DFT results

crystal, symmetry, method, volume of the unit cell (Z = 2) [Å³]
Sr2ZnGe, P21/m, r2SCAN meta-GGA, 238.6